DFT results

Task: estimate the r²SCAN result for ScTa$_{3}$N$_{6}$ in No. 182.
Answer: net magnetic moment 0.0 μB per atom

Task: estimate the HSE result for Pb$_{3}$Bi$_{2}$Po$_{2}$S$_{4}$ in No. 166.
Answer: theoretical least direct gap 0.66 eV and theoretical band gap with spin-orbit coupling 0.00 eV

Q: What does r²SCAN+rVV10 give for Ni$_{2}$TiS$_{3}$ in No. 11?
A: The density is 4.30 g/cm³.

Task: estimate the r²SCAN result for ZrTi$_{2}$O$_{6}$ in No. 8.
Answer: refractive indices for light polarised (at θ = 26° from z and φ = 180° from x) 2.248, refractive indices for light polarised (at θ = 64° from z and φ = 0° from x) 2.355 and refractive indices for light polarised (along b) 2.362

Task: estimate the r²SCAN result for In4Sn3O12 in P1 (remark: signs depend on the cell's orientation).
Answer: Pockels coefficient (r11) 0.42 pm/V, Pockels coefficient (r21) 0.24 pm/V, Pockels coefficient (r42) -0.24 pm/V, Pockels coefficient (r12) 0.22 pm/V, Pockels coefficient (r61) -0.22 pm/V and Pockels coefficient (r62) 0.18 pm/V

Task: estimate the rev-vdW-DF2 result for a freestanding sheet of SnS$_{2}$.
Answer: mean electron effective mass 0.38 electron masses

Q: What does BLYP give for Mg2RuIrZn2 in Pm?
A: The net magnetic moment is 0.1 μB per atom.

Q: What does HSE give for CsAcF$_{4}$ in No. 123?
A: The theoretical band gap is 8.1 eV.

Q: What does r²SCAN give for the point defect V$_{\mathrm{Si}}^{0}$ in Mn$_{2}$RuSi in No. 216 (Si-rich growth conditions)?
A: The unrelaxed formation energy is 2.81 eV and the change of net moment is 0.7 μB.

Task: estimate the r²SCAN + spin-orbit coupling result for CsK$_{2}$LaCl$_{6}$ in No. 146.
Answer: valence spin splitting 20 meV and conduction spin splitting 5 meV

Q: What does r²SCAN+D3(BJ)-ATM give for Ca$_{2}$Sb$_{2}$O$_{7}$ in No. 4 (remark: without LO-TO splitting)?
A: The highest zone-center phonon frequency is 799 cm⁻¹.

Q: What does r²SCAN+rVV10 give for HfS$_{3}$ in No. 11?
A: The vibrational free energy (50 K) is 43 meV/atom, the vibrational free energy (100 K) is 40 meV/atom, the vibrational free energy (200 K) is 25 meV/atom, the vibrational free energy (298 K) is 1 meV/atom, the vibrational free energy (600 K) is -113 meV/atom and the vibrational free energy (1000 K) is -324 meV/atom.

Q: What does GGA-PBEsol give for Be3Zn3SeTe5 in P3m1?
A: The lowest optical phonon at the zone centre (negative if imaginary) is 30.19 cm⁻¹.

Task: estimate the r²SCAN result for Ti6SnBi2 in P-62m.
Answer: states at Fermi level with spin-orbit coupling 0.39 per eV per atom

Task: estimate the r²SCAN result for InGa$_{4}$P$_{5}$ in No. 160.
Answer: lowest optical phonon at the zone centre (negative if imaginary) 49.98 cm⁻¹

Q: What does r²SCAN give for a (211) slab of ScFeB$_{4}$ in No. 55 (spin polarisation off)?
A: The surface energy is 2.6 J/m².

Q: What does r²SCAN with HSE06 band edges give for the point defect Sn$_{\mathrm{In}}$ in Sr$_{3}$InRhO$_{6}$ in No. 167 (under the most favorable growth conditions for the defect)?
A: The formation energy with Fermi level in mid gap is 0.47 eV.

Q: What does r²SCAN give for AgCuAl2O4 in P-6m2 (at 300 K)?
A: The median free path (heat carriers) is 44 nm, the median speed (heat carriers) is 4.7 km/s and the median lifetime (heat carriers) is 8.0 ps.

Task: estimate the HSE result for RbTl$_{2}$TcBr$_{8}$ in No. 10.
Answer: theoretical least direct gap 0.46 eV

Q: What does PBEsol+D3(BJ) give for anti-K2NiF4-type Ca$_{4}$Bi$_{2}$O (remark: doubtful)?
A: The mean electronic relative permittivity is 12.82 and the long-wavelength refractive index (mean over directions) is 3.581.

Q: What does the RPA on formation and cohesion (on r²SCAN's orbitals) give for LaPtSi in No. 109?
A: The formation energy by the RPA is -1.107 eV per atom.

Task: estimate the r²SCAN+U+rVV10 result for HgCoBr4 in P-42c.
Answer: field gradient Vzz (Co) -1.26 ×10²¹ V/m², field gradient's asymmetry (Co) 0.31, quadrupole coupling size (Co) 12.8 MHz, highest NQR line (Co) 2.72 MHz, field gradient Vzz (Br) -27.7 ×10²¹ V/m² and field gradient's asymmetry (Br) 0.77

Q: What does r²SCAN give for LiPt4CdP in P4/mmm?
A: The theoretical band gap with spin-orbit coupling is 0.00 eV.

Q: What does GGA-PBEsol give for YHf$_{2}$Ta$_{6}$N$_{10}$ in No. 6?
A: The net magnetic moment is 0.0 μB per atom.

Task: estimate the HSE result for the point defect C$_{\mathrm{O}}$ in Lu$_{2}$O$_{2}$(O$_{2}$) in No. 12 (atomic position 4i: 0.4, 0, 0.55) (remark: further charges may be stable).
Answer: transition level above valence band (+2/-1) 1.48 eV, transition level below conduction band (+2/-1) 4.45 eV, transition level above valence band (-1/-2) 3.18 eV and transition level below conduction band (-1/-2) 2.75 eV

Task: estimate the HSE06 + spin-orbit coupling result for holes in Nb2FePdSn2 in I-42d.
Answer: highest power factor over relaxation time (300 K) 16 ×10¹⁰ W/(m K² s), highest power factor over relaxation time (600 K) 38 ×10¹⁰ W/(m K² s) and highest power factor over relaxation time (900 K) 60 ×10¹⁰ W/(m K² s)

Q: What does r²SCAN give for La$_{2}$Co$_{2}$GeSi in No. 99 (remark: metallic, and in good metals electrons carry most of the heat)?
A: The bulk over shear modulus is 1.70, the longitudinal sound speed is 3.89 km/s, the transverse sound speed is 2.24 km/s, the mean sound speed is 2.48 km/s, the Debye temperature is 270 K and the minimum lattice thermal conductivity is 0.62 W/(m K).

Task: estimate the r²SCAN result for La$_{3}$Au$_{4}$Zn$_{7}$ in No. 12.
Answer: resistivity times mean free path along worst axis 30.5 ×10⁻¹⁶ Ω m²

Q: What does r²SCAN+rVV10 give for Mo$_{4}$Te$_{5}$Se$_{3}$ in No. 6?
A: The formation energy is -0.4 eV per atom.

Q: What does r²SCAN give for Ca$_{2}$V$_{2}$O$_{7}$(O$_{2}$) in No. 15?
A: The net magnetic moment is 0.0 μB per atom.

Q: What does DD-RSH-CAM give for Li2H4O2BrI in Pmm2 (+0.5% uniaxial strain along [001])?
A: The theoretical band gap is 6.5 eV.

Task: estimate the r²SCAN+rVV10 result for MgZn2Br6 in C2/c.
Answer: quadrupole coupling size (Zn) 6.30 MHz and highest NQR line (Zn) 1.88 MHz